Computed values

Formula  Space group  Functional  Result
Lu  P63/mmc  r2SCAN  unit-cell volume (2 atoms) 57.96 Å³
Sr2PdBr  P21/m  r²SCAN+rVV10  volume of the unit cell (Z = 2) 242.4 Å³
CdSn2As2 (cadmium tin arsenide)  R-3m  PET-MAD-S 1.6 (machine-learned potential)  unit-cell volume (hexagonal axes, Z = 3) 371.5 Å³
EuMgO8Si2Sr2  P-1  r2SCAN  volume of the unit cell (28 atoms) 357.3 Å³
MgPb2S2Se2Sn  P2_1/m  PET-OMat-S (machine-learned potential)  volume of the conventional unit cell (16 atoms) 413.1 Å³
SrInRhO4  Pnma  r2SCAN  cell volume (Z = 4) 347.2 Å³
Br3ClF2Rb2  P4/nmm  r2SCAN  unit cell volume 463.4 Å³; number of formula units Z 2; volume per atom 28.96 Å³
Na2CoSnO4 (sodium cobalt tin oxide)  P2/m  r2SCAN  volume of the unit cell 90.95 Å³; number of atoms in the cell 8
AsGaInSb  P3m1  r2SCAN  unit cell volume 344.8 Å³; number of formula units Z 3; volume per atom 28.73 Å³
ordered Hf0.5Ti0.5O2  P2/c  r2SCAN  cell volume V 132.8 Å³; number of atoms in the cell 12
NaGaTe2 (sodium gallium telluride)  I-42d  PBEsol  volume of the conventional unit cell 528.7 Å³; number of formula units Z 4; volume per atom 33.04 Å³
Ba-Ag-Cu-Al compound Ba2AgCuAl6  R-3m  PBEsol  unit cell volume (hexagonal axes) 689.9 Å³; number of atoms in the cell 30; volume per atom 23.00 Å³
BaY2ZnO5 (barium yttrium zinc oxide)  Pnma  r²SCAN+rVV10  conventional cell volume (36 atoms) 492.5 Å³
LuHfN2  R-3m  PET-OMat-S (machine-learned potential)  volume of the conventional unit cell (hexagonal axes, 12 atoms) 148.7 Å³
CuF (copper fluoride)  F-43m  RPBE  cell volume V 124.3 Å³; number of formula units Z 4
C7Si  P3m1  PBEsol  volume of the unit cell (Z = 1) 54.10 Å³
C4Ge2SiSn  I-42m  PBEsol  volume of the unit cell 198.8 Å³; number of formula units Z 2
Rb2ZrI6 (rubidium zirconium iodide)  Fm-3m  PBEsol  unit cell volume 1496 Å³; number of atoms in the cell 36; volume per atom 41.55 Å³
Mg10Ni5Sc4O21 (magnesium nickel scandium oxide)  C2/m  HSE06  unit cell volume 800.0 Å³; number of atoms in the cell 80
Mn-Fe-Pd compound MnFe5Pd2  Pmmm  MACE-MPA-0 (machine-learned potential)  unit cell volume (8 atoms) 105.9 Å³
Ruddlesden–Popper Br4Cs2Pb  -  r²SCAN+rVV10  conventional cell volume (Z = 2) 613.5 Å³
Au2Cu3AgIn2  C222  HSE06  volume of the unit cell 263.6 Å³; number of atoms in the cell 16
Ba-Mg-In compound Ba2Mg6In  P-3m1  HISS  volume of the conventional unit cell (9 atoms) 276.4 Å³
Sc-Rh-In compound Sc2RhIn  Fm-3m  r2SCAN  unit-cell volume (Z = 4) 309.6 Å³; volume per atom 19.35 Å³